With r2SCAN, we obtain for Zr2IrPd2Cd2 (I4/mmm) a unit cell volume of 254.7 Å³ and a number of atoms in the cell of 14. Calculations on AgInS2 (P3m1) with r2SCAN+rVV10 yield a unit-cell volume (Z = 1) of 97.76 Å³. With SevenNet-0 (machine-learned potential), we obtain for gamma′-Cu3Al a volume of the unit cell of 99.32 Å³, a number of formula units Z of 2 and a volume per atom of 12.41 Å³. Calculations on Zr2O (P-3m1) with LDA yield a cell volume V of 46.31 Å³, a number of atoms in the cell of 3 and a volume per atom of 15.44 Å³.